titanite-type CaAlSiO$_4$F, $\mathrm{Co_{Al}}$ / r2SCAN with HSE06 band edges (remark: further charges may be stable) / E(1+/0) - E$_{VBM}$ 1.10 eV / E$_{CBM}$ - E(1+/0) 6.17 eV / E(0/1-) - E$_{VBM}$ 2.99 eV / E$_{CBM}$ - E(0/1-) 4.28 eV / E(1-/2-) - E$_{VBM}$ 6.34 eV / E$_{CBM}$ - E(1-/2-) 0.93 eV
BaS3 in P-421m, interstitial H / r2SCAN+rVV10 with HSE06 band edges / E(1+/0) - E$_{VBM}$ 0.88 eV / E$_{CBM}$ - E(1+/0) 1.59 eV / E(0/1-) - E$_{VBM}$ 1.08 eV / E$_{CBM}$ - E(0/1-) 1.39 eV
ordered W$_{0.5}$Mo$_{0.5}$SeS in P$\bar{6}$m2, $\mathrm{F_{S}}$ / hybrid DFT (HSE06) / E(1+/0) - E$_{VBM}$ 0.37 eV / E$_{CBM}$ - E(1+/0) 0.89 eV
In$_6$Se$_7$ in P2$_1$/m, $\mathrm{P_{Se}}$, crystallographic site 2e, x/a = 0.24, y/b = 0.25, z/c = 0.23 / hybrid DFT (HSE06) / E(0/1-) - E$_{VBM}$ 0.00 eV / E$_{CBM}$ - E(0/1-) 0.31 eV
C$_5$H$_5$AgClN$_3$O$_3$ in P2$_1$2$_1$2, $\mathrm{V_{N}}$, 4c lattice site at (0.07, 0.65, 0.17) in reduced coordinates / hybrid DFT (HSE06) / E(1+/0) - E$_{VBM}$ 0.83 eV / E$_{CBM}$ - E(1+/0) 2.89 eV / E(0/1-) - E$_{VBM}$ 2.67 eV / E$_{CBM}$ - E(0/1-) 1.05 eV
Zr$_3$O$_3$N$_2$ in Cmcm, $\mathrm{H_{i}}$ / r2SCAN with HSE06 band edges (remark: further charges may be stable) / E(1+/1-) - E$_{VBM}$ 2.80 eV / E$_{CBM}$ - E(1+/1-) 1.28 eV
monoclinic hafnium oxide, $\mathrm{V_{Hf}}$-$\mathrm{Li_{i}}$ complex / DFT (r2SCAN) (remark: the host may rearrange around v_Hf–Li_i(+1)) / E(1+/1-) - E$_{VBM}$ 0.67 eV
HfSnSi2O7 in C2, Hf on Sn's site / hybrid DFT (HSE06) (remark: further charges may be stable) / E(2+/1+) - E$_{VBM}$ 3.07 eV / E$_{CBM}$ - E(2+/1+) 1.09 eV / E(1+/0) - E$_{VBM}$ 3.10 eV / E$_{CBM}$ - E(1+/0) 1.06 eV
ordered Hf$_{0.5}$Zr$_{0.5}$O$_2$ in Pc, $\mathrm{Al_{Hf}}$-$\mathrm{Ta_{Hf}}$ complex, chemically ordered alloy / PBE0 / E(1+/0) - E$_{VBM}$ 1.28 eV / E(0/1-) - E$_{VBM}$ 5.33 eV / E(1-/2-) - E$_{VBM}$ 5.60 eV
amorphous indium-oxygen (40 at.% In and 60 at.% O), $\mathrm{Ge_{In}}$, ⟨…⟩ over sites / hybrid DFT (HSE06) (remark: this method failed its lab check; a learned potential made the glass; only 2 of 6 sites gave a value) / E(1+/1-) - E$_{VBM}$ 2.91 eV / E$_{CBM}$ - E(1+/1-) -0.85 eV
4H-silicon carbide in P6$_3$mc, $\mathrm{Al_{Si}}$-$\mathrm{Be_{Si}}$ complex / DFT (r2SCAN) (remark: Al_Si–Be_Si(+1) may not be converged; at or just beyond a band edge in HSE06) / E(1+/0) - E$_{VBM}$ -0.03 eV
scheelite zirconium germanate, $\mathrm{H_{i}}$ / hybrid DFT (HSE06) / E(1+/1-) - E$_{VBM}$ 4.46 eV / E$_{CBM}$ - E(1+/1-) 1.32 eV